| Crystal | Symmetry | Method | Result |
|---|---|---|---|
| Sr3Zn6Al3SiGe2 | C2 | PBEsol | volume of the conventional unit cell (Z = 2) 584.0 Å³ |
| F₈Li₄Mn | P2 | PBE+U | volume of the conventional unit cell 150.4 Å³; number of formula units Z 1 |
| LiMg₆O₈Sc | P4/mmm | r²SCAN | volume of the conventional unit cell (16 atoms) 150.6 Å³ |
| CaLiP | P6₃/mmc | PBEsol | volume of the conventional unit cell 112.0 Å³; number of atoms in the cell 6; volume per atom 18.67 Å³ |